Simulation summary

CaYB<sub>2</sub>S<sub>6</sub> [No. 148] by DFT (PBEsol) => unit cell volume (hexagonal axes) 666.2 Å³, number of formula units Z 3, volume per atom 22.21 Å³
MoCoB [Pnma] by r2SCAN meta-GGA => unit cell volume 120.7 Å³, number of formula units Z 4
PtSbTe [No. 31] by HSE06 hybrid DFT => unit cell volume 148.1 Å³, number of atoms in the cell 6
Zn3SSe2 [P3m1] by PET-OMAD-S (machine-learned potential) => unit cell volume (Z = 1) 127.7 Å³, volume per atom 21.28 Å³